Computed values

Y$_{3}$AlS$_{6}$ [Cmc2$_{1}$] | DFT-r2SCAN (remark: signs depend on the cell's orientation) | r33 Pockels coefficient: 2.03 pm/V | r23 Pockels coefficient: -1.33 pm/V | r42 Pockels coefficient: -0.80 pm/V | r13 Pockels coefficient: -0.80 pm/V | r51 Pockels coefficient: -0.78 pm/V
Li$_{2}$ZnSnS$_{4}$ [Pc] | DFT-r2SCAN (remark: signs depend on the cell's orientation) | r51 Pockels coefficient: 0.35 pm/V | r23 Pockels coefficient: -0.32 pm/V | r13 Pockels coefficient: 0.21 pm/V | r33 Pockels coefficient: 0.05 pm/V
SrCaLaSbO$_{6}$ [Pc] | DFT-r2SCAN (remark: signs depend on the cell's orientation) | r62 Pockels coefficient: -1.08 pm/V | r53 Pockels coefficient: -1.03 pm/V | r33 Pockels coefficient: -0.62 pm/V | r21 Pockels coefficient: -0.42 pm/V
Nb$_{2}$Co$_{2}$AlSb [I$\bar{4}$2d] | DFT-r2SCAN (remark: signs depend on the cell's orientation) | r63 Pockels coefficient: 1.83 pm/V | r41 Pockels coefficient: 1.78 pm/V
Ca2LaTaN4 [Pmn21] | DFT-r2SCAN (remark: signs depend on the cell's orientation) | r33 Pockels coefficient: -4.88 pm/V | r23 Pockels coefficient: 2.49 pm/V | r13 Pockels coefficient: 2.14 pm/V | r42 Pockels coefficient: 1.13 pm/V | r51 Pockels coefficient: 0.94 pm/V
Bi$_{2}$GeO$_{5}$ [Cm] | DFT-r2SCAN (remark: signs depend on the cell's orientation) | r21 Pockels coefficient: -1.21 pm/V | r51 Pockels coefficient: -1.13 pm/V | r53 Pockels coefficient: 0.92 pm/V | r23 Pockels coefficient: -0.65 pm/V
Zr$_{3}$O$_{3}$N$_{2}$ [Cm] | DFT-r2SCAN (remark: signs depend on the cell's orientation) | r21 Pockels coefficient: -1.20 pm/V | r51 Pockels coefficient: -0.38 pm/V | r13 Pockels coefficient: 0.28 pm/V | r33 Pockels coefficient: 0.23 pm/V
AgAlGeS$_{4}$ [I$\bar{4}$] | DFT-r2SCAN (remark: signs depend on the cell's orientation) | r41 Pockels coefficient: 3.82 pm/V | r63 Pockels coefficient: 2.89 pm/V | r13 Pockels coefficient: 0.15 pm/V | r51 Pockels coefficient: 0.00 pm/V
K$_{2}$Pb$_{2}$O$_{3}$ [I2$_{1}$3] | DFT-r2SCAN (remark: signs depend on the cell's orientation) | r41 Pockels coefficient: 0.53 pm/V
ZnInGaTe$_{3}$S [P1] | r2SCAN and r2SCAN+rVV10 (remark: signs depend on the cell's orientation) | r32 Pockels coefficient: -0.75 pm/V | r62 Pockels coefficient: 0.68 pm/V | r43 Pockels coefficient: -0.63 pm/V | r11 Pockels coefficient: -0.40 pm/V | r51 Pockels coefficient: 0.36 pm/V | r31 Pockels coefficient: -0.35 pm/V
ordered Ge$_{0.5}$Si$_{0.5}$O$_{2}$ [I$\bar{4}$] | DFT-r2SCAN (remark: signs depend on the cell's orientation) | r63 Pockels coefficient: -1.23 pm/V | r41 Pockels coefficient: -1.13 pm/V | r51 Pockels coefficient: 0.99 pm/V | r13 Pockels coefficient: 0.78 pm/V
BaSrZnAs$_{2}$ [Cmc2$_{1}$] | r2SCAN and r2SCAN+rVV10 (remark: signs depend on the cell's orientation) | r33 Pockels coefficient: 1.16 pm/V | r13 Pockels coefficient: -0.91 pm/V | r51 Pockels coefficient: -0.80 pm/V | r42 Pockels coefficient: 0.36 pm/V | r23 Pockels coefficient: -0.25 pm/V
ordered Sr$_{0.5}$Ca$_{0.5}$MoO$_{4}$ [I$\bar{4}$m2] | DFT-r2SCAN (remark: signs depend on the cell's orientation) | r13 Pockels coefficient: 1.14 pm/V | r51 Pockels coefficient: 0.46 pm/V
Ca2YBiO6 [R3] | DFT-r2SCAN (remark: signs depend on the cell's orientation) | r33 Pockels coefficient: 2.75 pm/V | r22 Pockels coefficient: -2.35 pm/V | r13 Pockels coefficient: -2.21 pm/V | r51 Pockels coefficient: -1.18 pm/V | r11 Pockels coefficient: -0.57 pm/V | r41 Pockels coefficient: 0.23 pm/V
Ti$_{3}$SnO$_{8}$ [P2] | DFT-r2SCAN (remark: signs depend on the cell's orientation) | r32 Pockels coefficient: 1.70 pm/V | r52 Pockels coefficient: 0.59 pm/V
LiC$_{5}$H$_{3}$O$_{2}$N$_{4}$·2H$_{2}$O [P1] | r2SCAN and r2SCAN+rVV10 (remark: signs depend on the cell's orientation) | r33 Pockels coefficient: 0.61 pm/V | r53 Pockels coefficient: -0.53 pm/V | r12 Pockels coefficient: -0.52 pm/V | r63 Pockels coefficient: 0.49 pm/V | r51 Pockels coefficient: -0.48 pm/V | r61 Pockels coefficient: 0.37 pm/V
CuInAl$_{4}$S$_{8}$ [R3m] | DFT-r2SCAN (remark: signs depend on the cell's orientation) | r22 Pockels coefficient: 0.57 pm/V | r51 Pockels coefficient: -0.50 pm/V | r33 Pockels coefficient: 0.25 pm/V | r13 Pockels coefficient: -0.20 pm/V
ordered GaAs$_{0.75}$P$_{0.25}$ [P$\bar{4}$3m] | DFT-r2SCAN (remark: signs depend on the cell's orientation) | r41 Pockels coefficient: 1.99 pm/V
BeCdGe2As4 [I-4] | DFT-r2SCAN (remark: signs depend on the cell's orientation) | r41 Pockels coefficient: 2.99 pm/V | r63 Pockels coefficient: 2.89 pm/V | r51 Pockels coefficient: 0.78 pm/V | r13 Pockels coefficient: 0.73 pm/V
CuZn$_{3}$InS$_{5}$ [P1] | DFT-r2SCAN (remark: signs depend on the cell's orientation) | r61 Pockels coefficient: -0.10 pm/V | r22 Pockels coefficient: 0.07 pm/V | r43 Pockels coefficient: -0.04 pm/V | r41 Pockels coefficient: -0.02 pm/V | r63 Pockels coefficient: 0.02 pm/V | r52 Pockels coefficient: -0.01 pm/V
SrAu$_{2}$SiSe$_{4}$ [I222] | r2SCAN and r2SCAN+rVV10 (remark: signs depend on the cell's orientation) | r41 Pockels coefficient: 4.76 pm/V | r52 Pockels coefficient: 0.88 pm/V | r63 Pockels coefficient: 0.27 pm/V
Y$_{3}$CuSnS$_{7}$ [P6$_{3}$] | DFT-r2SCAN (remark: signs depend on the cell's orientation) | r33 Pockels coefficient: -1.11 pm/V | r51 Pockels coefficient: 0.69 pm/V | r13 Pockels coefficient: 0.29 pm/V | r41 Pockels coefficient: 0.06 pm/V
Se$_{2}$S [C2] | r2SCAN and r2SCAN+rVV10 (remark: signs depend on the cell's orientation) | r61 Pockels coefficient: -13.3 pm/V | r12 Pockels coefficient: -11.5 pm/V | r22 Pockels coefficient: 3.74 pm/V | r43 Pockels coefficient: -2.84 pm/V | r63 Pockels coefficient: -2.40 pm/V | r32 Pockels coefficient: -1.30 pm/V